Calculated properties

Cs2SeO3 in P-3m1 by DFT-r2SCAN -> modulus of rigidity 7.4 GPa, modulus of elasticity 20.0 GPa, Poisson ratio 0.35, mass density 4.33 g/cm^3, B 22.1 GPa, A^U 0.68
Ca2Ru2O7 in Fd-3m by DFT-r2SCAN -> modulus of rigidity 95 GPa, modulus of elasticity 240 GPa